DFT results

According to DFT (LDA), Rb2TiWN4 (I-4) (+2% biaxial strain in the (001) plane) has a calculated band-gap energy of 1.63 eV.